r2SCAN gives Sc4Mg3Co in P4/mmm a free-carrier plasma energy without interband screening of 3.56 eV, a smallest eigenvalue of the unscreened plasma frequency tensor of 2.06 eV, a ħω of the lowest plasmon of 12.49 eV, a −Re(ε)/Im(ε) at a wavelength of 633 nm of 0.25, a solar-weighted absorptance of an optically thick sample of 42 % and a T_vis of a 10 nm film of 32 %. r2SCAN gives Nb10Ge6N in P-31m a free-carrier plasma energy without interband screening of 3.14 eV, a smallest eigenvalue of the unscreened plasma frequency tensor of 2.94 eV, a ħω of the lowest plasmon of 20.21 eV, a −Re(ε)/Im(ε) at a wavelength of 633 nm of 0.07, a solar-weighted absorptance of an optically thick sample of 41 % and a T_vis of a 10 nm film of 22 %. r2SCAN+rVV10 predicts that Pd2ZrSe3 in P21/m has a free-carrier plasma energy without interband screening of 2.58 eV, a smallest eigenvalue of the unscreened plasma frequency tensor of 1.36 eV, a ħω of the lowest plasmon of 18.29 eV, a solar-weighted absorptance of an optically thick sample of 62 %, a T_vis of a 10 nm film of 50 % and an energy width ΔE of the hyperbolic window of 0.00 eV. r2SCAN gives Sc2HgTl in Fm-3m a free-carrier plasma energy without interband screening of 3.94 eV, a ħω of the lowest plasmon of 6.90 eV, a solar-weighted absorptance of an optically thick sample of 45 %, a T_vis of a 10 nm film of 24 % and an average interband dielectric loss factor ε″ over the 800–2500 nm band of 29.